Calculated properties

chalcopyrite CaGeN2(100) covered by cubic ScAl3(100)
functional: r2SCAN+rVV10
smallest cross-interface atomic separation: 1.83 Å
interface dipole potential step ΔV: 0.34 eV

Fd-3m Bi2Ir2O7(110) on Pm-3m RbAu(110)
functional: r2SCAN+rVV10
smallest cross-interface atomic separation: 2.64 Å
interface dipole potential step ΔV: 2.10 eV

Fm-3m ScSe(100) on I-4 ZnAl2Te4(100)
functional: r2SCAN+rVV10
smallest cross-interface atomic separation: 2.96 Å
interface dipole potential step ΔV: -1.30 eV

rhombohedral Bi2GeTe4(0001) covered by pyrochlore Bi2Ir2O7(111)
functional: r2SCAN+rVV10
smallest cross-interface atomic separation: 2.73 Å
interface dipole potential step ΔV: -0.286 eV